DFT results

compound	space group	functional	remark	net magnetic moment [μB per formula unit]
cubic Rb2KFeF6	-	r2SCAN+U	the magnetic order is undecided	5.0
Hf6Co16Ge7	Fm-3m	r2SCAN	-	0.00
CoNiCu6	P3m1	HSE06	another spin order may be lower	2.85
Na2CeF6	P321	r2SCAN	-	0.00
Ni3SnTe4	R3m	r2SCAN+rVV10	-	0.00
Ni5ZnP	P4/mmm	r2SCAN	-	0.00
γ-Si3N4	Fd-3m	r2SCAN	-	0.00
ScMnGe2O7	Cmme	PBE+U	-	0.00